r2SCAN meta-GGA predicts that RuB<sub>2</sub> [No. 59] has an isochoric heat capacity (50 K) of 3.3 J/(mol K), an isochoric heat capacity (100 K) of 13.8 J/(mol K), an isochoric heat capacity (200 K) of 33.9 J/(mol K), an isochoric heat capacity (298 K) of 48.6 J/(mol K), an isochoric heat capacity (600 K) of 66.3 J/(mol K) and an isochoric heat capacity (1000 K) of 71.4 J/(mol K).
PET-MAD, harmonic, at constant volume, on a structure that the potential relaxed and DFT didn't predicts that BaMo2O6 [P4/m] has a harmonic heat capacity at 298 K by a learned potential of 181.8 J/(mol K).
r²SCAN+rVV10 gives amorphous S<sub>0.49</sub>Se<sub>0.33</sub>Ga<sub>0.18</sub> (remark: a learned potential made the glass) a vibrational entropy at 300 K of 4.29 k_B per atom and a zero-point energy of 35.5 meV/atom.
r²SCAN+rVV10 gives BaCa3Se4 [P63/mmc] a vibrational entropy (50 K) of 32.0 J/(mol K), a vibrational entropy (100 K) of 106.4 J/(mol K), a vibrational entropy (200 K) of 221.6 J/(mol K), a vibrational entropy (298 K) of 296.0 J/(mol K), a vibrational entropy (600 K) of 432.8 J/(mol K) and a vibrational entropy (1000 K) of 533.6 J/(mol K).
r²SCAN+rVV10 gives amorphous aluminum lanthanum oxynitride (Al<sub>0.95</sub>La<sub>0.05</sub>O<sub>0.6</sub>N<sub>0.6</sub>) (remark: a learned potential made the glass) a vibrational entropy at 300 K of 1.55 k_B per atom and a zero-point energy of 91.1 meV/atom.
r2SCAN meta-GGA gives MgRhPt<sub>6</sub> [No. 123] an energy above hull of 32 meV/atom, a cohesive energy of 5.46 eV/atom, a states at Fermi level of 1.16 per eV per atom, an unenhanced Sommerfeld coefficient of 21.76 mJ/(mol K²), a density of 17.83 g/cm³ and a formation energy with spin-orbit coupling of -0.295 eV/atom.
r2SCAN meta-GGA gives Cr<sub>5</sub>MnCo<sub>6</sub> [No. 65] an energy above hull of 168 meV/atom, a cohesive energy of 3.95 eV/atom, a states at Fermi level of 0.59 per eV per atom, an unenhanced Sommerfeld coefficient of 16.7 mJ/(mol K²) and a density of 8.11 g/cm³.
r2SCAN meta-GGA predicts that Cr3Rh4Si [I4/mmm] has an energy above hull of 0.0 meV/atom, a cohesive energy of 4.99 eV/atom, a states at Fermi level of 0.71 per eV per atom, an unenhanced Sommerfeld coefficient of 13.36 mJ/(mol K²) and a density of 9.24 g/cm³.
PBEsol+DMFT predicts that Fe<sub>3</sub>Co<sub>3</sub>Ni<sub>4</sub> [No. 156] has an electronic heat capacity coefficient γ of 120.9 mJ/(mol K²).
r2SCAN meta-GGA gives ScTi<sub>2</sub>N<sub>2</sub> [No. 71] an energy above hull of 49 meV/atom, a cohesive energy of 6.29 eV/atom, a states at Fermi level of 0.51 per eV per atom, an unenhanced Sommerfeld coefficient of 6.00 mJ/(mol K²) and a density of 4.54 g/cm³.
r2SCAN meta-GGA predicts that Ti<sub>2</sub>SnN [No. 160] has an energy above hull of 30 meV/atom, a cohesive energy of 5.49 eV/atom, a states at Fermi level of 0.54 per eV per atom, an unenhanced Sommerfeld coefficient of 5.12 mJ/(mol K²), a density of 6.64 g/cm³ and a formation energy with spin-orbit coupling of -1.140 eV/atom.
PBEsol, quasi-harmonic to first order, at constant pressure, with the electrons' part, if any predicts that ScSbO<sub>4</sub> [No. 119] has a heat capacity at constant pressure at 300 K by PBEsol of 112.2 J/(mol K).
r2SCAN meta-GGA gives LaAcCuS4 [P21/m] an energy above hull of 12 meV/atom, a cohesive energy of 5.20 eV/atom, a states at Fermi level of 0.09 per eV per atom, an unenhanced Sommerfeld coefficient of 1.54 mJ/(mol K²), a density of 5.75 g/cm³ and a formation energy with spin-orbit coupling of -1.891 eV/atom.
r2SCAN meta-GGA gives LaYNi<sub>4</sub>In<sub>2</sub> [No. 25] an energy above hull of 16 meV/atom, a cohesive energy of 4.37 eV/atom, a states at Fermi level of 0.47 per eV per atom, an unenhanced Sommerfeld coefficient of 8.88 mJ/(mol K²) and a density of 7.78 g/cm³.
r2SCAN meta-GGA gives ZrTi2Te [Cmcm] an energy above hull of 55 meV/atom, a cohesive energy of 4.80 eV/atom, a states at Fermi level of 0.70 per eV per atom, an unenhanced Sommerfeld coefficient of 6.60 mJ/(mol K²), a density of 6.56 g/cm³ and a formation energy with spin-orbit coupling of -0.460 eV/atom.
r2SCAN meta-GGA predicts that Ca3HfNb3N8 [R-3m] has an energy above hull of 60 meV/atom, a cohesive energy of 6.06 eV/atom, a states at Fermi level of 0.16 per eV per atom, an unenhanced Sommerfeld coefficient of 5.9 mJ/(mol K²), a density of 5.92 g/cm³ and a formation energy with spin-orbit coupling of -1.382 eV/atom.
r2SCAN meta-GGA predicts that Ba5Pb3Cl [C2/m] has an energy above hull of 8 meV/atom, a cohesive energy of 3.34 eV/atom, a states at Fermi level of 0.11 per eV per atom, an unenhanced Sommerfeld coefficient of 2.43 mJ/(mol K²), a density of 6.10 g/cm³ and a formation energy with spin-orbit coupling of -1.146 eV/atom.
PBEsol+DMFT gives TiMnSb [No. 129] (sheared by +2.25% between the [001] and [100] axes) an electronic heat capacity coefficient γ of 5.277 mJ/(mol K²).
PBEsol+DMFT gives Co4Si5 [I4/mmm] an electronic heat capacity coefficient γ of 10.503 mJ/(mol K²).
r2SCAN meta-GGA gives Sc<sub>3</sub>ZnC<sub>4</sub> [No. 71] an energy above hull of 46 meV/atom, a cohesive energy of 5.95 eV/atom, a states at Fermi level of 0.23 per eV per atom, an unenhanced Sommerfeld coefficient of 4.40 mJ/(mol K²) and a density of 4.41 g/cm³.
r2SCAN meta-GGA gives NiCd [No. 227] an energy above hull of 15 meV/atom, a cohesive energy of 2.87 eV/atom, a states at Fermi level of 0.60 per eV per atom, an unenhanced Sommerfeld coefficient of 2.80 mJ/(mol K²) and a density of 9.33 g/cm³.
r²SCAN, harmonic, at constant volume predicts that Mg<sub>3</sub>Ta<sub>6</sub>O<sub>11</sub> [No. 164] has a harmonic heat capacity at 298 K by r2SCAN of 384 J/(mol K).
r2SCAN meta-GGA predicts that Li4Cu3AcF12 [Im-3] has an energy above hull of 29 meV/atom, a cohesive energy of 4.45 eV/atom, a states at Fermi level of 0.76 per eV per atom, an unenhanced Sommerfeld coefficient of 36.0 mJ/(mol K²) and a density of 5.29 g/cm³.
r2SCAN meta-GGA predicts that Cu<sub>3</sub>Sn with 3 of 30 Cu atoms replaced by Pt has a volume change on forming from the elements of -9.21 %, a heat of formation of -0.0649 eV/atom and an energy above competing phases of 0.063 eV/atom.
r2SCAN meta-GGA predicts that CaGe<sub>2</sub>As<sub>2</sub> [No. 105] has an energy above hull of 105 meV/atom, a cohesive energy of 3.59 eV/atom, a states at Fermi level of 0.018 per eV per atom, an unenhanced Sommerfeld coefficient of 0.20 mJ/(mol K²) and a density of 4.62 g/cm³.
r2SCAN meta-GGA predicts that Ti5O2 [C2/c] has an energy above hull of 15 meV/atom, a cohesive energy of 5.87 eV/atom, a states at Fermi level of 0.39 per eV per atom, an unenhanced Sommerfeld coefficient of 6.44 mJ/(mol K²) and a density of 4.98 g/cm³.
r2SCAN meta-GGA predicts that Mg<sub>2</sub>Pt<sub>9</sub>Bi [No. 123] has an energy above hull of 28 meV/atom, a cohesive energy of 5.18 eV/atom, a states at Fermi level of 0.62 per eV per atom, an unenhanced Sommerfeld coefficient of 17.6 mJ/(mol K²), a density of 17.47 g/cm³ and a formation energy with spin-orbit coupling of -0.389 eV/atom.
r²SCAN+rVV10 predicts that SiAsSe [No. 52] has an isochoric heat capacity (50 K) of 20.7 J/(mol K), an isochoric heat capacity (100 K) of 39.3 J/(mol K), an isochoric heat capacity (200 K) of 58.8 J/(mol K), an isochoric heat capacity (298 K) of 66.3 J/(mol K), an isochoric heat capacity (600 K) of 72.6 J/(mol K) and an isochoric heat capacity (1000 K) of 74.1 J/(mol K).
r2SCAN meta-GGA predicts that YMg<sub>7</sub>Ni<sub>5</sub> [No. 44] has an energy above hull of 78 meV/atom, a cohesive energy of 3.13 eV/atom, a states at Fermi level of 0.49 per eV per atom, an unenhanced Sommerfeld coefficient of 15.1 mJ/(mol K²) and a density of 4.29 g/cm³.
PBEsol+DMFT at 600 K with a fixed double counting predicts that ScTi<sub>3</sub>N<sub>4</sub> [No. 166] (double counting: fixed, bands: pbesol, kelvin: 600) has a magnetic ions' share of the states at the poorer edge of the gap by DMFT, taken as 0 if there is no gap or a wide band sets it of 0.00 % and an electronic heat capacity coefficient by DMFT of 8.8 mJ/(mol K²).
PBEsol+DMFT gives Nb<sub>2</sub>TaSiGe<sub>5</sub> [No. 5] an electronic heat capacity coefficient γ of 11.016 mJ/(mol K²).
r2SCAN meta-GGA gives ErCuS<sub>2</sub> [No. 62] an isochoric heat capacity (50 K) of 32.0 J/(mol K), an isochoric heat capacity (100 K) of 60.4 J/(mol K), an isochoric heat capacity (200 K) of 85.2 J/(mol K), an isochoric heat capacity (298 K) of 92.4 J/(mol K), an isochoric heat capacity (600 K) of 98.0 J/(mol K) and an isochoric heat capacity (1000 K) of 99.2 J/(mol K).